We ran RPBE on indium aluminum arsenide (InAl5As6) (space group P3m1, No. 156) and found that its unit cell volume (12 atoms) is 300.9 Å³.

We ran SevenNet-l3i5 (machine-learned potential) on wurtzite-stannite Cu2HgGeS4 (space group Pmn21) and found that its cell volume V (16 atoms) is 327.7 Å³ and its volume per atom is 20.48 Å³.

When thallium cadmium rhodium iodide (TlCdRhI6) (space group P312, No. 149) is calculated with PET-MAD-S 1.6 (machine-learned potential), the volume of the unit cell is 358.2 Å³ and the number of atoms in the cell is 9.

When titanium vanadium molybdenum boride (TiVMoB7) (space group R-3m, No. 166) is calculated with r2SCAN, the unit-cell volume (hexagonal axes, Z = 6) is 495.0 Å³ and the volume per atom is 8.250 Å³.

When lithium iron chloride (Li2FeCl4) (space group Cmmm, No. 65) is calculated with PBEsol, the unit-cell volume is 258.0 Å³ and the number of atoms in the cell is 14.

When intermetallic Co4Ni5Pt (space group Amm2, No. 38) is calculated with PET-OMat-S (machine-learned potential), the conventional cell volume is 227.3 Å³ and the number of formula units Z is 2.

When Hg3SSeTe (space group Imm2, No. 44) is calculated with r2SCAN, the unit cell volume (Z = 2) is 364.0 Å³.

When rhodium tantalum oxide (RhTaO4) (space group I4_1md, No. 109) is calculated with HSE06, the volume of the conventional unit cell is 266.9 Å³ and the number of formula units Z is 4.

When WMoO6 (space group Amm2) is calculated with r2SCAN, the conventional cell volume is 225.6 Å³ and the number of formula units Z is 2.

We ran PBEsol on YLuH2O2S2 (space group Pm, No. 6) and found that its volume of the unit cell (8 atoms) is 117.0 Å³.

When intermetallic Hf2Rh2In (space group P4/mbm, No. 127) is calculated with r2SCAN, the unit-cell volume is 183.4 Å³ and the number of atoms in the cell is 10.

We ran r2SCAN on cobalt indium titanium oxide (CoIn2TiO6) (space group R3, No. 146) and found that its unit cell volume (hexagonal axes) is 344.2 Å³ and its number of atoms in the cell is 30.

We ran r2SCAN on Ti3Cu2NiGaAl2 (space group Amm2) and found that its unit cell volume (Z = 2) is 255.0 Å³ and its volume per atom is 14.17 Å³.

We ran r2SCAN+rVV10 on Ba2SrZn2Ga2 (space group R-3m) and found that its conventional cell volume (hexagonal axes) is 675.1 Å³ and its number of atoms in the cell is 21.

When Li3Cl (space group P63/m) is calculated with r2SCAN, the unit cell volume (Z = 2) is 224.2 Å³.

When TiTaNbC3 (space group P-3m1) is calculated with PBEsol, the volume of the unit cell is 127.7 Å³, the number of formula units Z is 2 and the volume per atom is 10.64 Å³.

When intermetallic VWIrAu (space group Pmmm, No. 47) is calculated with PBEsol, the unit cell volume is 58.42 Å³ and the number of atoms in the cell is 4.

When Cu2MgSiO4 (space group C2/m, No. 12) is calculated with PBEsol, the cell volume V (16 atoms) is 162.3 Å³.

We ran optB86b-vdW on LaAuO (space group R-3m) and found that its cell volume (hexagonal axes, 18 atoms) is 377.5 Å³.

When manganese chromium tungsten oxide (MnCr2WO8) (space group Cmmm, No. 65) is calculated with PET-OMat-S (machine-learned potential) (remark: not the ground state), the unit cell volume (Z = 2) is 256.8 Å³.

When intermetallic AuAlSn (space group P4/nmm, No. 129) is calculated with r2SCAN, the volume of the unit cell is 128.7 Å³ and the number of atoms in the cell is 6.

We ran r2SCAN on SnSi3Ge4 (space group I-42m, No. 121) and found that its cell volume V is 366.8 Å³ and its number of formula units Z is 2.

When hafnium zirconium oxide (HfZr2O6) (space group C2, No. 5) is calculated with PBE, the conventional cell volume (Z = 2) is 456.7 Å³.

We ran r2SCAN on calcium niobium oxide (Ca2Nb2O7) (space group P2_1/c, No. 14) and found that its volume of the unit cell is 702.7 Å³ and its number of atoms in the cell is 44.

We ran r2SCAN+rVV10+SOC on ZrAuF6 (space group P-1) and found that its volume of the unit cell is 118.5 Å³ and its number of formula units Z is 1.

When hafnium titanium tin nitride (Hf2Ti3Sn4N3) (space group R3m, No. 160) is calculated with r2SCAN, the conventional cell volume (hexagonal axes, 36 atoms) is 583.6 Å³.

When La6Mn2InGaS14 (space group P3, No. 143) is calculated with r2SCAN+rVV10 (remark: not the ground state), the unit cell volume is 555.9 Å³ and the number of formula units Z is 1.

When Co4SiGe (space group Pmn2_1, No. 31) is calculated with r2SCAN+rVV10, the volume of the unit cell is 129.7 Å³, the number of formula units Z is 2 and the volume per atom is 10.80 Å³.

We ran PET-OMat-S (machine-learned potential) on Y3Sb2Se (space group C2/m, No. 12) and found that its conventional cell volume is 335.9 Å³ and its number of atoms in the cell is 12.

We ran PBEsol on lead tin selenide (Pb3SnSe4) (space group C2/m, No. 12) and found that its volume of the unit cell (Z = 2) is 446.2 Å³.

We ran SevenNet-l3i5 (machine-learned potential) on lithium niobium oxide (LiNbO2) (space group P-3m1, No. 164) and found that its unit cell volume is 174.4 Å³, its number of atoms in the cell is 16 and its volume per atom is 10.90 Å³.

We ran SevenNet-l3i5 (machine-learned potential) on intermetallic Pd2Pt6In (space group Imm2, No. 44) and found that its volume of the unit cell is 288.8 Å³ and its number of formula units Z is 2.